DFT results

Q: What does r2SCAN+rVV10 give for a BeO(10-10)/Sr2Sn(101) junction?
A: The work of separation is 0.96 J/m², the shortest interatomic distance across the interface is 2.57 Å and the interfacial dipole is 0.18 eV.

Task: estimate the HSE06 result for a fluorine-for-oxygen substitution in Mo2ZnO7 (P21) (at (0.25, 0.79, 0.41), Wyckoff 2a).
Answer: (1+/0) thermodynamic transition level above the valence band edge 3.43 eV and (1+/0) thermodynamic transition level below the conduction band edge 1.43 eV

Task: estimate the r2SCAN result for OsSmBa2O6 (Fm-3m).
Answer: volume per atom 15.2 Å³/atom

Task: estimate the HSEsol result for rocksaline MoMgN2.
Answer: calculated band gap Eg 1.23 eV

Q: What does r2SCAN give for a (110) slab of Ag4Sc (I4/m) (Ag termination above Ag and Sc)?
A: The outward displacement of the outermost Ag atoms relative to the slab centre is -0.06 Å.

Task: estimate the HISS result for AgZr2Hf (P4/mmm).
Answer: density of states N(E) averaged over approximately EF ± 0.2 eV 0.573 states/eV per atom and average Fermi velocity 3.011 10⁵ m/s

Q: What does PBEsol give for AgPd3Hf2 (P4mm)?
A: The density of states N(E) averaged over approximately EF ± 0.2 eV is 0.373 states/eV per atom, the Voigt–Reuss–Hill shear modulus is 65.96 GPa, the Young's modulus (Voigt–Reuss–Hill average) is 175.1 GPa, the C11 is 218.0 GPa, the C12 is 159.4 GPa and the C13 is 121.6 GPa.

Task: estimate the r2SCAN result for Al4Ga3Sr2Si (P-4m2).
Answer: gallium 4s occupation number per atom 1.1, centre of gravity of the occupied Ga 4s states with respect to the Fermi energy -6.86 eV, gallium 4p occupation number per atom 2.6, centre of gravity of the occupied Ga 4p states with respect to the Fermi energy -3.09 eV, aluminum 3p occupation number per atom 2.2 and centre of gravity of the occupied Al 3p states with respect to the Fermi energy -3.83 eV

Q: What does r2SCAN give for PtCa3Sr (Cm)?
A: The calculated band gap Eg is 0.00 eV.

Task: estimate the r2SCAN+U result for Ti2VP3O12 (R-3c).
Answer: average net Bader charge per Ti atom 2.34 e, average net Bader charge per V atom 1.62 e, average net Bader charge per P atom 3.91 e and average net Bader charge per O atom -1.50 e

Task: estimate the HSE06 result for HfFeSr2O6 (Fm-3m).
Answer: calculated band gap Eg 0.00 eV

Task: estimate the r2SCAN result for Zr4CoNiP2 (Pm).
Answer: 44 component of the elastic stiffness tensor in Voigt notation 108 GPa, 55 component of the elastic stiffness tensor in Voigt notation 86.9 GPa, 66 component of the elastic stiffness tensor in Voigt notation 102 GPa, 15 component of the elastic stiffness tensor in Voigt notation -2.2 GPa, 25 component of the elastic stiffness tensor in Voigt notation 6.0 GPa and 35 component of the elastic stiffness tensor in Voigt notation -12.0 GPa

Task: estimate the r2SCAN+rVV10 with HSE06 band edges result for a silicon-for-nitrogen substitution in C2H9BKN (P21/c) (equilibrated with the crystal's decomposition phases).
Answer: energy of formation for net charge 0 with the electron chemical potential at the VBM 1.17 eV and energy of formation for net charge -1 with the electron chemical potential at the VBM 4.81 eV

Task: estimate the r2SCAN result for Zn4AuNi2 (I4/mmm).
Answer: optical absorption per unit volume of a small spherical particle in water between 400 and 700 nm 18 μm²/μm³ and optical absorption per unit volume of a small spherical particle in water between 700 and 1350 nm 4.0 μm²/μm³

Task: estimate the r2SCAN+rVV10 result for ZrCu2Te3 (P21/m).
Answer: real part of the dielectric constant at a wavelength of 633 nm 14 and imaginary part of the dielectric function at 633 nm 8.8

Task: estimate the r2SCAN result for MgAm2B2O6 (C2/m).
Answer: EFG Vzz (Mg) 1.14 ×10²¹ V/m², EFG asymmetry parameter η at the Mg site 0.51, magnitude of the Mg quadrupole coupling constant 5.49 MHz, maximum magnesium nuclear quadrupole resonance (NQR) frequency 1.57 MHz, EFG Vzz (B) 2.59 ×10²¹ V/m² and EFG asymmetry parameter η at the B site 0.07